DFT results

We ran HSE on Mn2SnBr6 (C2/m) and found that its largest magnitude of the magnetisation integrated over one Mn-centred atomic sphere is 4.57 Bohr magnetons.

When CsRb2ZnF6 (P21/c) is calculated with HSE, the largest magnitude of the magnetisation integrated over one Zn-centred atomic sphere is 0.30 Bohr magnetons and the largest magnitude of the magnetisation integrated over one F-centred atomic sphere is 0.19 Bohr magnetons.